First-principles data

Task: estimate the PET-OMAD-S (machine-learned potential) result for cubic dirubidium telluride (Rb2Te).
Answer: lowest q = 0 optical phonon frequency ν_opt (minus sign if imaginary) 71.49 1/cm, direction-averaged CLTE at 300 K 36.02 ×10⁻⁶ K⁻¹, Grüneisen parameter at 300 K 1.592, constant-pressure heat capacity at 300 K 78.00 J/(mol K) and third-law entropy at 298.15 K 166.71 J/(mol K)

Task: estimate the PBEsol result for Al2 Cu1 in P-3m1, trigonal.
Answer: lowest q = 0 optical phonon frequency ν_opt (minus sign if imaginary) 159.7 1/cm, direction-averaged CLTE at 300 K 17.00 ×10⁻⁶ K⁻¹, basal-plane linear expansion coefficient α_⊥ at 300 K 20.31 ×10⁻⁶ K⁻¹, linear thermal expansion coefficient parallel to the c axis at 300 K 10.39 ×10⁻⁶ K⁻¹, Grüneisen parameter at 300 K 1.960 and constant-pressure heat capacity at 300 K 70.92 J/(mol K)
Measurements on Al2 Cu1 (I4/mcm) find a linear thermal expansion coefficient of 16.1 10⁻⁶/K and a heat capacity of 73.56 J/(mol K) (290 to 373 K, mean over 17-100 C).

Task: estimate the PBEsol result for Lu1 Ni2 Si2 in I4/mmm, tetragonal.
Answer: lowest q = 0 optical phonon frequency ν_opt (minus sign if imaginary) 139.4 1/cm, direction-averaged CLTE at 300 K 9.851 ×10⁻⁶ K⁻¹, Grüneisen parameter at 300 K 1.705, constant-pressure heat capacity at 300 K 114.15 J/(mol K) and third-law entropy at 298.15 K 139.85 J/(mol K)

Task: estimate the PET-OMAD-S (machine-learned potential) result for Ga2 P1 Sb1 in I-42d, tetragonal.
Answer: lowest q = 0 optical phonon frequency ν_opt (minus sign if imaginary) 68.22 1/cm, direction-averaged CLTE at 300 K 5.742 ×10⁻⁶ K⁻¹, Grüneisen parameter at 300 K 0.679, constant-pressure heat capacity at 300 K 92.04 J/(mol K) and third-law entropy at 298.15 K 131.56 J/(mol K)